Calculated properties

Task: estimate the r2SCAN result for W₂Mo₆Cr (P-3m1, #164).
Answer: electrons per atom (filled shells, W 5d) 4.9, band centre from the Fermi level (filled shells, W 5d) -3.09 eV, electrons per atom (filled shells, Mo 4d) 5.2, band centre from the Fermi level (filled shells, Mo 4d) -2.95 eV, electrons per atom (filled shells, Cr 3d) 5.0 and band centre from the Fermi level (filled shells, Cr 3d) -2.23 eV

Task: estimate the r2SCAN+rVV10 result for C₃₀H₃₆N₂O₂ (P-1, #2).
Answer: electrons per atom (filled shells, N 2p) 3.6 and band centre from the valence band top (filled shells, N 2p) -6.02 eV

Q: What does r2SCAN give for La₂MgPd₃Sn₄ (P-4m2, #115)?
A: The electrons per atom (filled shells, La 5d) is 2.1, the band centre from the Fermi level (filled shells, La 5d) is -2.09 eV, the electrons per atom (filled shells, La 4f) is 0.2, the band centre from the Fermi level (filled shells, La 4f) is -1.47 eV, the electrons per atom (filled shells, Pd 4d) is 9.3 and the band centre from the Fermi level (filled shells, Pd 4d) is -3.29 eV.

Q: What does r2SCAN give for FrCu₂F₆ (I4₁/amd, #141)?
A: The electrons per atom (filled shells, Cu 3d) is 8.9, the band centre from the Fermi level (filled shells, Cu 3d) is -3.77 eV, the electrons per atom (filled shells, F 2p) is 5.7 and the band centre from the Fermi level (filled shells, F 2p) is -4.24 eV.

Task: estimate the r2SCAN+rVV10 result for C14H16N2O6Zn (P-1).
Answer: electrons per atom (filled shells, N 2p) 3.5, band centre from the valence band top (filled shells, N 2p) -4.32 eV, electrons per atom (filled shells, H 1s) 0.6, band centre from the valence band top (filled shells, H 1s) -5.75 eV, electrons per atom (filled shells, Zn 3d) 10 and band centre from the valence band top (filled shells, Zn 3d) -3.69 eV

Q: What does r2SCAN give for Zr₃NiS (Pnma, #62)?
A: The electrons per atom (filled shells, Zr 4d) is 3.1, the band centre from the Fermi level (filled shells, Zr 4d) is -2.09 eV, the electrons per atom (filled shells, Ni 3d) is 8.8, the band centre from the Fermi level (filled shells, Ni 3d) is -2.48 eV, the electrons per atom (filled shells, S 3p) is 4.5 and the band centre from the Fermi level (filled shells, S 3p) is -5.69 eV.

Q: What does r2SCAN give for V2Ru3Rh3 (Pmmm)?
A: The electrons per atom (filled shells, V 3d) is 3.8, the band centre from the Fermi level (filled shells, V 3d) is -2.18 eV, the electrons per atom (filled shells, Ru 4d) is 7.2, the band centre from the Fermi level (filled shells, Ru 4d) is -2.84 eV, the electrons per atom (filled shells, Rh 4d) is 8.2 and the band centre from the Fermi level (filled shells, Rh 4d) is -3.20 eV.

Q: What does r2SCAN+rVV10 give for TlGeS₂ (Pnma, #62)?
A: The electrons per atom (filled shells, S 3p) is 4.5 and the band centre from the valence band top (filled shells, S 3p) is -2.55 eV.

Task: estimate the r2SCAN result for SrPdP₂ (Cmcm, #63).
Answer: electrons per atom (filled shells, Pd 4d) 9.2, band centre from the Fermi level (filled shells, Pd 4d) -3.95 eV, electrons per atom (filled shells, P 3p) 3.9 and band centre from the Fermi level (filled shells, P 3p) -3.56 eV

Q: What does r2SCAN+rVV10 give for MgSn4As5 (P3m1)?
A: The electrons per atom (filled shells, Sn 5s) is 1.5, the band centre from the Fermi level (filled shells, Sn 5s) is -7.41 eV, the electrons per atom (filled shells, Sn 5p) is 2.2, the electrons per atom (filled shells, As 4s) is 1.7, the band centre from the Fermi level (filled shells, As 4s) is -10.88 eV and the electrons per atom (filled shells, As 4p) is 3.8.

Q: What does r2SCAN give for BaCaNi4Si2 (P-6m2)?
A: The electrons per atom (filled shells, Ba 5p) is 6.0, the band centre from the Fermi level (filled shells, Ba 5p) is -13.91 eV, the electrons per atom (filled shells, Ni 3d) is 9.0, the band centre from the Fermi level (filled shells, Ni 3d) is -1.97 eV, the electrons per atom (filled shells, Si 3p) is 3.5 and the band centre from the Fermi level (filled shells, Si 3p) is -3.45 eV.

Task: estimate the r2SCAN+U result for AgCuF4 (I4/mcm).
Answer: electrons per atom (filled shells, Ag 4d) 9.4, band centre from the Fermi level (filled shells, Ag 4d) -1.87 eV, electrons per atom (filled shells, Cu 3d) 9.1, band centre from the Fermi level (filled shells, Cu 3d) -3.36 eV, electrons per atom (filled shells, F 2p) 5.7 and band centre from the Fermi level (filled shells, F 2p) -3.44 eV

Q: What does r2SCAN give for Y₂Pt₈P (Amm2, #38)?
A: The electrons per atom (filled shells, Y 4d) is 1.9, the band centre from the Fermi level (filled shells, Y 4d) is -3.33 eV, the electrons per atom (filled shells, Pt 5d) is 8.9, the band centre from the Fermi level (filled shells, Pt 5d) is -3.67 eV, the electrons per atom (filled shells, P 3p) is 3.5 and the band centre from the Fermi level (filled shells, P 3p) is -5.94 eV.

Q: What does r2SCAN give for Sr₂Cu₄Ge₃Si (P-4m2, #115)?
A: The electrons per atom (filled shells, Cu 3d) is 9.7, the band centre from the Fermi level (filled shells, Cu 3d) is -3.40 eV, the electrons per atom (filled shells, Ge 4s) is 1.6, the band centre from the Fermi level (filled shells, Ge 4s) is -8.52 eV, the electrons per atom (filled shells, Ge 4p) is 3.5 and the band centre from the Fermi level (filled shells, Ge 4p) is -2.75 eV.

Q: What does r2SCAN+rVV10 give for Ag₂TeSe₄ (Pbam, #55)?
A: The electrons per atom (filled shells, Se 4p) is 4.4 and the band centre from the Fermi level (filled shells, Se 4p) is -3.38 eV.

Q: What does r2SCAN give for BaRh6Ge3Si (P-6m2)?
A: The electrons per atom (filled shells, Ba 5p) is 5.9, the band centre from the Fermi level (filled shells, Ba 5p) is -12.85 eV, the electrons per atom (filled shells, Rh 4d) is 8.4, the band centre from the Fermi level (filled shells, Rh 4d) is -2.53 eV, the electrons per atom (filled shells, Ge 4s) is 1.4 and the band centre from the Fermi level (filled shells, Ge 4s) is -9.00 eV.

Task: estimate the r2SCAN+rVV10 result for La₈Sb₄AsSe₃ (R-3m, #166).
Answer: electrons per atom (filled shells, La 5d) 2.0, electrons per atom (filled shells, La 4f) 0.2, band centre from the Fermi level (filled shells, La 4f) -2.05 eV, electrons per atom (filled shells, Sb 5s) 1.5, band centre from the Fermi level (filled shells, Sb 5s) -9.11 eV and electrons per atom (filled shells, Sb 5p) 3.7

Q: What does r2SCAN give for BaPtZn₂ (R-3m, #166)?
A: The electrons per atom (filled shells, Ba 5p) is 6.0, the band centre from the Fermi level (filled shells, Ba 5p) is -14.28 eV, the electrons per atom (filled shells, Pt 5d) is 9.4, the band centre from the Fermi level (filled shells, Pt 5d) is -3.16 eV, the electrons per atom (filled shells, Zn 3d) is 10 and the band centre from the Fermi level (filled shells, Zn 3d) is -7.47 eV.

Q: What does r2SCAN give for RuAs (Pnma)?
A: The electrons per atom (filled shells, Ru 4d) is 7.4, the band centre from the Fermi level (filled shells, Ru 4d) is -2.63 eV, the electrons per atom (filled shells, As 4s) is 1.5, the band centre from the Fermi level (filled shells, As 4s) is -12.13 eV, the electrons per atom (filled shells, As 4p) is 3.3 and the band centre from the Fermi level (filled shells, As 4p) is -4.67 eV.

Task: estimate the r2SCAN result for La5Ga2Al (I4/mcm).
Answer: electrons per atom (filled shells, Ga 4p) 2.2, band centre from the Fermi level (filled shells, Ga 4p) -1.36 eV, electrons per atom (filled shells, Al 3p) 2.2 and band centre from the Fermi level (filled shells, Al 3p) -1.13 eV

Q: What does r2SCAN give for Sc₁₂Fe₆Sb (Im-3, #204)?
A: The electrons per atom (filled shells, Sc 3d) is 1.9, the band centre from the Fermi level (filled shells, Sc 3d) is -1.49 eV, the electrons per atom (filled shells, Fe 3d) is 6.9, the band centre from the Fermi level (filled shells, Fe 3d) is -2.28 eV, the electrons per atom (filled shells, Sb 5s) is 1.6 and the band centre from the Fermi level (filled shells, Sb 5s) is -10.26 eV.

Q: What does r2SCAN give for V₂PdPt₉ (P4/mmm, #123)?
A: The electrons per atom (filled shells, V 3d) is 3.7, the band centre from the Fermi level (filled shells, V 3d) is -2.34 eV, the electrons per atom (filled shells, Pd 4d) is 9.2, the band centre from the Fermi level (filled shells, Pd 4d) is -2.66 eV, the electrons per atom (filled shells, Pt 5d) is 8.9 and the band centre from the Fermi level (filled shells, Pt 5d) is -3.74 eV.

Task: estimate the r2SCAN result for BaNd₂In₂O₇ (P4₂/mnm, #136).
Answer: electrons per atom (filled shells, In 5p) 0.7, band centre from the valence band top (filled shells, In 5p) -2.95 eV, electrons per atom (filled shells, O 2p) 5.0 and band centre from the valence band top (filled shells, O 2p) -1.65 eV

Task: estimate the r2SCAN+rVV10 result for Ba₂NBr (R-3m, #166).
Answer: electrons per atom (filled shells, Ba 5p) 6.0, band centre from the valence band top (filled shells, Ba 5p) -12.64 eV, electrons per atom (filled shells, N 2p) 4.8, band centre from the valence band top (filled shells, N 2p) -0.50 eV, electrons per atom (filled shells, Br 4p) 5.7 and band centre from the valence band top (filled shells, Br 4p) -4.18 eV